Computed values

r2SCAN+rVV10 gives tetradymite (Bi2Te2S) a mean phonon frequency ⟨ω⟩ for Bi atoms of 73 cm^-1, a mean phonon frequency ⟨ω⟩ for Te atoms of 98 cm^-1 and a mean phonon frequency ⟨ω⟩ for S atoms of 164 cm^-1. DFT (r2SCAN) gives BaSeO4 (I41/a) a mean phonon frequency ⟨ω⟩ for Ba atoms of 94 cm^-1, a mean phonon frequency ⟨ω⟩ for Se atoms of 336 cm^-1 and a mean phonon frequency ⟨ω⟩ for O atoms of 426 cm^-1. r2SCAN+rVV10 gives Cs2SnI6 double perovskite a mean phonon frequency ⟨ω⟩ for Cs atoms of 43 cm^-1, a mean phonon frequency ⟨ω⟩ for Sn atoms of 127 cm^-1 and a mean phonon frequency ⟨ω⟩ for I atoms of 68 cm^-1. DFT (r2SCAN) predicts that β-LiRhO2 has a mean phonon frequency ⟨ω⟩ for Li atoms of 260 cm^-1, a mean phonon frequency ⟨ω⟩ for Rh atoms of 256 cm^-1 and a mean phonon frequency ⟨ω⟩ for O atoms of 448 cm^-1.